Calculated properties

cubic CoV2 intermetallic (Fm-3m); SCAN; volume of the unit cell (12 atoms) 165.5 Å³
Cu3Zn2O5 (P-4m2); DFT (r2SCAN); unit cell volume (80 atoms) 894.4 Å³
In3GaAl4Sb7As (Pm); DFT (PBEsol); unit cell volume 485.2 Å³; number of atoms in the cell 16
InGa2Al3P6 (Cm); SCAN; unit cell volume 507.7 Å³; number of atoms in the cell 24; volume per atom 21.16 Å³